DFT results

chalcopyrite BeSiP2, antisite silicon on the phosphorus sublattice, at the defect's most favorable μ limit
functional: r2SCAN with HSE06 band edges
formation energy with the Fermi level at midgap: 1.41 eV